When Al2Ni3As in R-3m is calculated with PBEsol+DMFT, the γ is 5.718 mJ/(mol K²). We ran PBEsol+DMFT on Mo₄N₃ in I4/mmm and found that its γ is 19.782 mJ/(mol K²). We ran PBEsol+DMFT on ZrNbSb in I4/mmm and found that its γ is 4.095 mJ/(mol K²). We ran PBEsol+DMFT on Ni5SiAs in P4/mmm and found that its γ is 11.424 mJ/(mol K²). When NbPtSi in P6₃mc is calculated with PBEsol+DMFT, the γ is 6.468 mJ/(mol K²). When CrSnO₄ in I4̄m2 is calculated with PBEsol+DMFT, the γ is 100.68 mJ/(mol K²). We ran PBEsol+DMFT on the (001) surface of Ti5NbZn6 in Immm (5.9 Å film) and found that its γ is 48.61 mJ/(mol K²). When Pd₄Pt in Fmmm is calculated with PBEsol+DMFT, the γ is 24.795 mJ/(mol K²).